Computed values

Crystal, Symmetry, Case, Method, Result, experiment
Cd2 P1 Sb3 Sn2, No. 5, "(001) face, top layer half a layer of Cd, then Sb", r2SCAN+rVV10, mean surface energy γ 0.67 J/m^2; mean surface stress (f_xx + f_yy)/2 (tension positive) 0.8 N/m, -
Zr3Zn3N, Fd-3m, "(110) surface, ending in half a plane of Zn over 2 Zr and, on the other side, ending in half a plane of Zn over Zr2Zn3N", r2SCAN, mean surface energy γ 1.98 J/m^2; mean surface stress (f_xx + f_yy)/2 (tension positive) 1.9 N/m, -
NbFeGe, Amm2, "(011) surface, ending in half a plane of Fe over NbFeGe and, on the other side, ending in half a plane of Fe over Ge", r2SCAN, mean surface energy γ 2.20 J/m^2; mean surface stress (f_xx + f_yy)/2 (tension positive) 1.5 N/m, -
CaCu2Al5, Immm, "(011) surface, ending in Ca over Al and, on the other side, ending in Al over Cu", r2SCAN, mean surface energy γ 1.35 J/m^2; mean surface stress (f_xx + f_yy)/2 (tension positive) 1.1 N/m, -
Cd1 O10 Pb6 Te1, No. 20, "(001) face, top layer half a layer of O, then O and PbTe and, on the other side, top layer Pb, then half a layer of O and O", r2SCAN, mean surface energy γ 0.57 J/m^2; height of occupied surface states above the valence-band maximum (VBM) 0.16 eV; mean surface stress (f_xx + f_yy)/2 (tension positive) 0.0 N/m, -
ScHf3Si4, Pm, "(012) surface, ending in 2 Si over ScHf and, on the other side, ending in 2 Si over 2 Hf", r2SCAN, mean surface energy γ 1.53 J/m^2; mean surface stress (f_xx + f_yy)/2 (tension positive) 1.9 N/m, -
telluropalladinite (Pd₉Te₄), -, "(010) face, top layer 2 Pd, then Pd and, on the other side, top layer Pd, then Pd, Pd and Pd", r2SCAN, mean surface energy γ 0.74 J/m^2; mean surface stress (f_xx + f_yy)/2 (tension positive) 0.8 N/m, -
orthorhombic FeB₄, -, "(100) face, top layer Fe, then B and, on the other side, top layer B, then 2 B", r2SCAN, mean surface energy γ 2.36 J/m^2; mean surface stress (f_xx + f_yy)/2 (tension positive) 2.7 N/m, -
33R-SiC, R3m, "(10-11) surface, ending in SiC over SiC and SiC", r2SCAN, mean surface energy γ 3.56 J/m^2; mean surface stress (f_xx + f_yy)/2 (tension positive) -0.6 N/m, "SiC (hexagonal, P63mc): mean surface energy = 3 J/m²"
O6 Pt1 Sb1 Sr1, No. 149, "(101̄0) face, top layer SrO₂, then Pt and, on the other side, top layer Sb, then 2 O", r2SCAN, mean surface energy γ 1.34 J/m^2; mean surface stress (f_xx + f_yy)/2 (tension positive) -0.5 N/m, -
Y2Co3Al9, Cmcm, "(001) surface, ending in Y2Al3 over 2 Al and, on the other side, ending in 2 Al over Al", r2SCAN, mean surface energy γ 1.75 J/m^2; mean surface stress (f_xx + f_yy)/2 (tension positive) 1.4 N/m, -
strontium niobium oxide Sr₇Nb₆O₂₁, No. 148, "(011̄2) face, top layer SrO, then Sr, 2 O (out of 3 O) and SrO₂ and, on the other side, top layer O (out of 3 O), then Nb and 2 O", r2SCAN, mean surface energy γ 1.28 J/m^2; mean surface stress (f_xx + f_yy)/2 (tension positive) 0.3 N/m, -
melilite-type Ca₂ZnSi₂O₇, -, "(110) face, top layer SiO, then 2 O and, on the other side, top layer Ca, then 2 O", r2SCAN, mean surface energy γ 1.23 J/m^2; height of occupied surface states above the valence-band maximum (VBM) 0.43 eV; depth of empty surface states below the conduction band minimum 0.68 eV; mean surface stress (f_xx + f_yy)/2 (tension positive) -0.4 N/m, -